Computed values

## monoclinic Ag2AuF6 (space group C2/c)
r2SCAN results
largest spin moment within a sphere: 0.30 μB
best other order less best altermagnet: -3.1 meV per magnetic atom

## rhombohedral Y3Pt8Ag (space group R3m)
r2SCAN results
states at the Fermi level per eV per atom of its element (Y 4d): 0.42
states at the Fermi level per eV per atom of its element (Pt 5d): 0.43
states at the Fermi level per eV per atom of its element (Ag 4d): 0.030